{"formula": "AsAuO4", "sg": "C2/c", "xc": "PET-OMAD-S (machine-learned potential)", "remark": "doubtful: it relaxed to a cell whose proportions differ from the given one's by over 8%", "lowest optical phonon at the zone centre (negative if imaginary) [cm⁻¹]": 77.42, "mean linear thermal expansion coefficient at 300 K [10⁻⁶/K]": 0.453, "mean Grüneisen parameter at 300 K": 0.014, "heat capacity at constant pressure at 300 K [J/(mol K)]": 109.80, "entropy at 298.15 K [J/(mol K)]": 129.42}
{"formula": "MgSnO3", "sg": "R3c", "xc": "DFT (r2SCAN)", "lowest optical phonon at the zone centre (negative if imaginary) [cm⁻¹]": 196.2, "mean linear thermal expansion coefficient at 300 K [10⁻⁶/K]": 6.553, "mean Grüneisen parameter at 300 K": 1.259, "heat capacity at constant pressure at 300 K [J/(mol K)]": 93.10, "entropy at 298.15 K [J/(mol K)]": 78.40}
{"formula": "As2CaGa2", "sg": "R-3m", "xc": "DFT (PBEsol)", "lowest optical phonon at the zone centre (negative if imaginary) [cm⁻¹]": 71.32, "mean linear thermal expansion coefficient at 300 K [10⁻⁶/K]": 11.17, "thermal expansion coefficient across the c axis at 300 K [10⁻⁶/K]": 10.93, "thermal expansion coefficient along the c axis at 300 K [10⁻⁶/K]": 11.65, "mean Grüneisen parameter at 300 K": 1.153, "heat capacity at constant pressure at 300 K [J/(mol K)]": 119.50}
{"formula": "MgO3Zn2", "sg": "P3m1", "xc": "PET-OMAD-S (machine-learned potential)", "lowest optical phonon at the zone centre (negative if imaginary) [cm⁻¹]": 77.40, "mean linear thermal expansion coefficient at 300 K [10⁻⁶/K]": 3.942, "mean Grüneisen parameter at 300 K": 0.575, "heat capacity at constant pressure at 300 K [J/(mol K)]": 117.84, "entropy at 298.15 K [J/(mol K)]": 122.22}
{"formula": "TaW", "sg": "P4/nmm", "xc": "PET-OMAD-S (machine-learned potential)", "lowest optical phonon at the zone centre (negative if imaginary) [cm⁻¹]": 113.5, "mean linear thermal expansion coefficient at 300 K [10⁻⁶/K]": 5.674, "mean Grüneisen parameter at 300 K": 1.611, "heat capacity at constant pressure at 300 K [J/(mol K)]": 48.32, "entropy at 298.15 K [J/(mol K)]": 72.16}
{"formula": "Al2Ga3InN6", "sg": "Pmm2", "xc": "DFT (r2SCAN)", "lowest optical phonon at the zone centre (negative if imaginary) [cm⁻¹]": 100.0, "mean linear thermal expansion coefficient at 300 K [10⁻⁶/K]": 3.388, "mean Grüneisen parameter at 300 K": 0.793, "heat capacity at constant pressure at 300 K [J/(mol K)]": 205.1, "entropy at 298.15 K [J/(mol K)]": 183.4}
{"formula": "CaCd2La", "sg": "Fm-3m", "xc": "PET-OMAD-S (machine-learned potential)", "lowest optical phonon at the zone centre (negative if imaginary) [cm⁻¹]": 67.20, "mean linear thermal expansion coefficient at 300 K [10⁻⁶/K]": 15.45, "mean Grüneisen parameter at 300 K": 1.352, "heat capacity at constant pressure at 300 K [J/(mol K)]": 99.76, "entropy at 298.15 K [J/(mol K)]": 192.12}
{"formula": "AlGaNP", "sg": "P-4m2", "xc": "DFT (r2SCAN)", "lowest optical phonon at the zone centre (negative if imaginary) [cm⁻¹]": 116.8, "mean linear thermal expansion coefficient at 300 K [10⁻⁶/K]": 4.806, "mean Grüneisen parameter at 300 K": 0.859, "heat capacity at constant pressure at 300 K [J/(mol K)]": 78.16, "entropy at 298.15 K [J/(mol K)]": 74.76}
{"formula": "Al5NbTi2", "sg": "I4/mmm", "xc": "PET-OMAD-S (machine-learned potential)", "lowest optical phonon at the zone centre (negative if imaginary) [cm⁻¹]": 153.9, "mean linear thermal expansion coefficient at 300 K [10⁻⁶/K]": 11.72, "mean Grüneisen parameter at 300 K": 1.681, "heat capacity at constant pressure at 300 K [J/(mol K)]": 180.56, "entropy at 298.15 K [J/(mol K)]": 191.68}
{"formula": "Mg5SSe4", "sg": "Immm", "xc": "PET-OMAD-S (machine-learned potential)", "lowest optical phonon at the zone centre (negative if imaginary) [cm⁻¹]": 81.32, "mean linear thermal expansion coefficient at 300 K [10⁻⁶/K]": 18.30, "mean Grüneisen parameter at 300 K": 1.800, "heat capacity at constant pressure at 300 K [J/(mol K)]": 241.0, "entropy at 298.15 K [J/(mol K)]": 326.4}
{"formula": "Be2CdS3", "sg": "I-4m2", "xc": "PET-OMAD-S (machine-learned potential)", "lowest optical phonon at the zone centre (negative if imaginary) [cm⁻¹]": 85.62, "mean linear thermal expansion coefficient at 300 K [10⁻⁶/K]": 6.424, "mean Grüneisen parameter at 300 K": 0.781, "heat capacity at constant pressure at 300 K [J/(mol K)]": 121.56, "entropy at 298.15 K [J/(mol K)]": 134.04}
{"formula": "AgV3", "sg": "Cmmm", "xc": "DFT (r2SCAN)", "lowest optical phonon at the zone centre (negative if imaginary) [cm⁻¹]": 39.58, "mean linear thermal expansion coefficient at 300 K [10⁻⁶/K]": 9.901, "mean Grüneisen parameter at 300 K": 1.782, "heat capacity at constant pressure at 300 K [J/(mol K)]": 97.16, "entropy at 298.15 K [J/(mol K)]": 126.00}
{"formula": "CuGaHg2S4", "sg": "I-4", "xc": "DFT (r2SCAN)", "lowest optical phonon at the zone centre (negative if imaginary) [cm⁻¹]": 34.83, "mean linear thermal expansion coefficient at 300 K [10⁻⁶/K]": 7.053, "mean Grüneisen parameter at 300 K": 0.851, "heat capacity at constant pressure at 300 K [J/(mol K)]": 185.04, "entropy at 298.15 K [J/(mol K)]": 293.20}
{"formula": "cinnabar-type HgSe", "observed": "HgSe (F-43m): Grüneisen parameter = 0.17 (high-temperature value, thermal expansion), heat capacity = 49.8 J/(mol K) (300 K); HgSe (sphalerite, F-43m): linear thermal expansion coefficient = 5.46 10⁻⁶/K (300 K)", "xc": "DFT (PBEsol)", "lowest optical phonon at the zone centre (negative if imaginary) [cm⁻¹]": 25.37, "mean linear thermal expansion coefficient at 300 K [10⁻⁶/K]": 23.34, "thermal expansion coefficient across the c axis at 300 K [10⁻⁶/K]": 24.45, "thermal expansion coefficient along the c axis at 300 K [10⁻⁶/K]": 21.12, "mean Grüneisen parameter at 300 K": 1.351, "heat capacity at constant pressure at 300 K [J/(mol K)]": 49.96}
{"formula": "CuGaRh2", "sg": "Fm-3m", "xc": "DFT (PBEsol)", "lowest optical phonon at the zone centre (negative if imaginary) [cm⁻¹]": 173.9, "mean linear thermal expansion coefficient at 300 K [10⁻⁶/K]": 9.827, "mean Grüneisen parameter at 300 K": 2.111, "heat capacity at constant pressure at 300 K [J/(mol K)]": 97.84, "entropy at 298.15 K [J/(mol K)]": 129.24}
{"formula": "HfZn3", "sg": "Pm-3m", "xc": "DFT (PBEsol)", "lowest optical phonon at the zone centre (negative if imaginary) [cm⁻¹]": 112.2, "mean linear thermal expansion coefficient at 300 K [10⁻⁶/K]": 12.90, "mean Grüneisen parameter at 300 K": 1.744, "heat capacity at constant pressure at 300 K [J/(mol K)]": 99.76, "entropy at 298.15 K [J/(mol K)]": 154.28}
{"formula": "Cu3PSe4", "sg": "P-43m", "xc": "PET-OMAD-S (machine-learned potential)", "lowest optical phonon at the zone centre (negative if imaginary) [cm⁻¹]": 57.26, "mean linear thermal expansion coefficient at 300 K [10⁻⁶/K]": 8.184, "mean Grüneisen parameter at 300 K": 0.923, "heat capacity at constant pressure at 300 K [J/(mol K)]": 188.64, "entropy at 298.15 K [J/(mol K)]": 285.76}
{"formula": "Hf2MoPt", "sg": "Fm-3m", "xc": "DFT (r2SCAN)", "lowest optical phonon at the zone centre (negative if imaginary) [cm⁻¹]": 133.2, "mean linear thermal expansion coefficient at 300 K [10⁻⁶/K]": 6.927, "mean Grüneisen parameter at 300 K": 1.768, "heat capacity at constant pressure at 300 K [J/(mol K)]": 97.72, "entropy at 298.15 K [J/(mol K)]": 146.28}
{"formula": "As3Sc4Se", "sg": "Pm-3m", "xc": "DFT (PBEsol)", "lowest optical phonon at the zone centre (negative if imaginary) [cm⁻¹]": 103.2, "mean linear thermal expansion coefficient at 300 K [10⁻⁶/K]": 11.07, "mean Grüneisen parameter at 300 K": 1.587, "heat capacity at constant pressure at 300 K [J/(mol K)]": 190.48, "entropy at 298.15 K [J/(mol K)]": 239.36}
{"formula": "TiW", "sg": "P4/nmm", "xc": "PET-OMAD-S (machine-learned potential)", "lowest optical phonon at the zone centre (negative if imaginary) [cm⁻¹]": 136.6, "mean linear thermal expansion coefficient at 300 K [10⁻⁶/K]": 6.261, "mean Grüneisen parameter at 300 K": 1.218, "heat capacity at constant pressure at 300 K [J/(mol K)]": 47.60, "entropy at 298.15 K [J/(mol K)]": 66.88}
{"formula": "ordered In0.25Ga0.75P0.5Sb0.5", "sg": "P-4m2", "xc": "PET-OMAD-S (machine-learned potential)", "lowest optical phonon at the zone centre (negative if imaginary) [cm⁻¹]": 34.77, "mean linear thermal expansion coefficient at 300 K [10⁻⁶/K]": 5.463, "mean Grüneisen parameter at 300 K": 0.638, "heat capacity at constant pressure at 300 K [J/(mol K)]": 46.56, "entropy at 298.15 K [J/(mol K)]": 70.64}
{"formula": "MgYPdAu", "sg": "F-43m", "xc": "PET-OMAD-S (machine-learned potential)", "lowest optical phonon at the zone centre (negative if imaginary) [cm⁻¹]": 66.06, "mean linear thermal expansion coefficient at 300 K [10⁻⁶/K]": 16.82, "mean Grüneisen parameter at 300 K": 2.229, "heat capacity at constant pressure at 300 K [J/(mol K)]": 99.40, "entropy at 298.15 K [J/(mol K)]": 173.08}
{"formula": "C2NiY", "sg": "Amm2", "xc": "DFT (PBEsol)", "lowest optical phonon at the zone centre (negative if imaginary) [cm⁻¹]": 199.8, "mean linear thermal expansion coefficient at 300 K [10⁻⁶/K]": 7.627, "mean Grüneisen parameter at 300 K": 1.377, "heat capacity at constant pressure at 300 K [J/(mol K)]": 76.24, "entropy at 298.15 K [J/(mol K)]": 77.40}
{"formula": "CuMgP", "sg": "P4/nmm", "xc": "PET-OMAD-S (machine-learned potential)", "lowest optical phonon at the zone centre (negative if imaginary) [cm⁻¹]": 116.6, "mean linear thermal expansion coefficient at 300 K [10⁻⁶/K]": 21.20, "thermal expansion coefficient across the c axis at 300 K [10⁻⁶/K]": 19.53, "thermal expansion coefficient along the c axis at 300 K [10⁻⁶/K]": 24.55, "mean Grüneisen parameter at 300 K": 2.298, "heat capacity at constant pressure at 300 K [J/(mol K)]": 71.82}
{"formula": "fluorite-type BaF2", "case": "C2/m symmetry prior to optimization", "observed": "Grüneisen parameter = 1.57 (CaF2 structure, thermodynamic), heat capacity = 71.1 J/(mol K) (300.7 K), standard entropy = 23.03 cal/(mol K) (298 K)", "xc": "DFT (PBEsol)", "lowest optical phonon at the zone centre (negative if imaginary) [cm⁻¹]": 181.9, "mean linear thermal expansion coefficient at 300 K [10⁻⁶/K]": 18.18, "mean Grüneisen parameter at 300 K": 1.701, "heat capacity at constant pressure at 300 K [J/(mol K)]": 71.67, "entropy at 298.15 K [J/(mol K)]": 95.49}
{"formula": "Ru2IrAg", "sg": "Pmmm", "xc": "PET-OMAD-S (machine-learned potential)", "lowest optical phonon at the zone centre (negative if imaginary) [cm⁻¹]": 117.6, "mean linear thermal expansion coefficient at 300 K [10⁻⁶/K]": 9.655, "mean Grüneisen parameter at 300 K": 2.303, "heat capacity at constant pressure at 300 K [J/(mol K)]": 96.44, "entropy at 298.15 K [J/(mol K)]": 132.40}
{"formula": "ordered Hf0.5Ti0.5O2", "sg": "I41/amd", "xc": "DFT (r2SCAN)", "lowest optical phonon at the zone centre (negative if imaginary) [cm⁻¹]": 100.4, "mean linear thermal expansion coefficient at 300 K [10⁻⁶/K]": 3.698, "mean Grüneisen parameter at 300 K": 0.926, "heat capacity at constant pressure at 300 K [J/(mol K)]": 56.13, "entropy at 298.15 K [J/(mol K)]": 60.03}
{"formula": "Ga2Al2As3Sb", "sg": "Cmm2", "xc": "DFT (PBEsol)", "lowest optical phonon at the zone centre (negative if imaginary) [cm⁻¹]": 65.80, "mean linear thermal expansion coefficient at 300 K [10⁻⁶/K]": 4.413, "mean Grüneisen parameter at 300 K": 0.552, "heat capacity at constant pressure at 300 K [J/(mol K)]": 183.20, "entropy at 298.15 K [J/(mol K)]": 258.24}
{"formula": "AlO4V", "sg": "Cmcm", "xc": "DFT (r2SCAN)", "lowest optical phonon at the zone centre (negative if imaginary) [cm⁻¹]": 187.0, "mean linear thermal expansion coefficient at 300 K [10⁻⁶/K]": 5.499, "mean Grüneisen parameter at 300 K": 0.746, "heat capacity at constant pressure at 300 K [J/(mol K)]": 101.34, "entropy at 298.15 K [J/(mol K)]": 81.30}
{"formula": "O2Ti(B) (TiO2)", "sg": "C2/m", "observed": "TiO2 (phase not stated): linear thermal expansion coefficient = 8 10⁻⁶/K (293 to 1273 K), heat capacity = 57 J/(mol K) (303 K); TiO2 (rutile, P42/mnm): Grüneisen parameter = 1.657 (298 K, thermal, from Hill average bulk modulus, resonance), standard entropy = 12 cal/(mol K) (298 K)", "xc": "DFT (r2SCAN)", "lowest optical phonon at the zone centre (negative if imaginary) [cm⁻¹]": 129.9, "mean linear thermal expansion coefficient at 300 K [10⁻⁶/K]": 3.331, "mean Grüneisen parameter at 300 K": 0.784, "heat capacity at constant pressure at 300 K [J/(mol K)]": 55.08, "entropy at 298.15 K [J/(mol K)]": 49.08}
{"formula": "AuCuSn", "sg": "F-43m", "xc": "DFT (r2SCAN)", "lowest optical phonon at the zone centre (negative if imaginary) [cm⁻¹]": 100.0, "mean linear thermal expansion coefficient at 300 K [10⁻⁶/K]": 17.87, "mean Grüneisen parameter at 300 K": 2.508, "heat capacity at constant pressure at 300 K [J/(mol K)]": 76.32, "entropy at 298.15 K [J/(mol K)]": 136.29}
{"formula": "tetragonal HfO2", "observed": "HfO2 (monoclinic, P21/c): linear thermal expansion coefficient = 6.3 10⁻⁶/K (ceramic, mean value up to 1200 °C); HfO2 (phase not stated): linear thermal expansion coefficient = 5.85 10⁻⁶/K, heat capacity = 60.3 J/(mol K) (298 K)", "xc": "PET-OMAD-S (machine-learned potential)", "lowest optical phonon at the zone centre (negative if imaginary) [cm⁻¹]": 87.48, "mean linear thermal expansion coefficient at 300 K [10⁻⁶/K]": 11.15, "thermal expansion coefficient across the c axis at 300 K [10⁻⁶/K]": 9.321, "thermal expansion coefficient along the c axis at 300 K [10⁻⁶/K]": 14.81, "mean Grüneisen parameter at 300 K": 2.011, "heat capacity at constant pressure at 300 K [J/(mol K)]": 58.62}